Simulation summary

Within MGGAC, monoclinic Al4SeS3 (space group Cm) (remark: doubtful) is found to have a me* of 0.48 mₑ.

tetragonal Cu2ZnZrSe4 (space group I-4) was studied in r²SCAN, where its me* equals 0.59 mₑ.

Within GGA-PBEsol, triclinic SrSbS4 (space group P-1) ((001) plane strained biaxially by +3%) is found to have a me* of 0.44 mₑ.

C5H7Cl2N5 (space group Pnma) was studied in r²SCAN+D3(BJ), where its me* equals 2.28 mₑ.

Within LDA (VWN), cubic silver tantalate is found to have a me* of 0.32 mₑ.

Within r²SCAN+D3(BJ), trigonal Ga7AlTeSe7 (space group P3m1) (remark: doubtful) is found to have a me* of 0.17 mₑ.

Within HSE, rhombohedral Cs2InBiI6 (space group R3) (strained +2.25% in shear between [1-100] and [0001]) (remark: doubtful: the cells may differ in a second way, such as a distortion that only some of them made, so their differences needn't come from the stated change) is found to have a me* of 0.12 mₑ.

triclinic C22H24S2 (space group P-1) (at 3 gigapascals) was studied in optB88-vdW, where its me* equals 4.07 mₑ.

Within r²SCAN, monoclinic BaAt2·2H2O (space group C2/c) is found to have a me* of 0.25 mₑ.

LiCeCuS3 (space group P21/m) was studied in r²SCAN, where its me* equals 40.00 mₑ.

Within vdW-DF2, hexagonal KBeSb (space group P-6m2) is found to have a me* of 0.45 mₑ.

Within HSE, Li2GeBr4 (space group I4/mmm) is found to have a me* of 0.18 mₑ.

Within r²SCAN+rVV10, Cs3Tb2DyTe6 (space group C2/m) is found to have a me* of 0.45 mₑ.

BaSrSn (space group F-43m) was studied in GGA-PBEsol (remark: doubtful: the gap is so narrow that the bands may be inverted), where its me* equals 1.06 mₑ.

Fe2SiGe7As3P5 (space group P1) was studied in GGA-PBEsol, where its me* equals 0.31 mₑ.

Within r²SCAN, orthorhombic MgMn2Hg2Te5 (space group Imm2) (remark: not the ground state) is found to have a me* of 0.23 mₑ.

Within r²SCAN+U, triclinic NiMn2SnO6 (space group P1) is found to have a me* of 1.30 mₑ.

triclinic C12H13NO6 (space group P-1) was studied in r²SCAN+rVV10, where its me* equals 6.70 mₑ.

tetragonal LiCeTiO4 (space group P4/nmm) was studied in r²SCAN+U, where its me* equals 1.00 mₑ.

Within HSE, trigonal Li2Ta2SeTe3 (space group P3m1) is found to have a me* of 0.41 mₑ.

monoclinic Al2Si2SbP (space group Pm) ((1,1) superlattice) was studied in HSE, where its me* equals 0.28 mₑ.

Within rVV10, monoclinic Ga2Se5 (space group C2/m) is found to have a me* of 0.17 mₑ.

monoclinic Ag2NaInBr4 (space group P2/m) was studied in rev-vdW-DF2, where its me* equals 0.47 mₑ.

Within r²SCAN, rhombohedral Cu3TeS3Br (space group R3m) is found to have a me* of 0.84 mₑ.